Computed values

Formula; Space group; Functional; Result
Ce2RuAlO6; No. 123; MACE-MPA-0 (machine-learned potential); "unit cell volume 115.7 Å³; number of atoms in the cell 10; volume per atom 11.57 Å³"
CuGaCOCl4; No. 2; r2SCAN+rVV10; "cell volume 363.7 Å³; number of atoms in the cell 16"